Simulation summary

* SrLa14Y in P4/mmm: DFT-r2SCAN Sr-4d N(EF) per eV per Sr atom 0.52, La-5d N(EF) per eV per La atom 0.96, La-4f N(EF) per eV per La atom 0.11, Y-4d N(EF) per eV per Y atom 1.20
* Fe4Co3 in I4/mmm, #139: DFT-r2SCAN Fe-3d N(EF) per eV per Fe atom 0.37, Co-3d N(EF) per eV per Co atom 0.15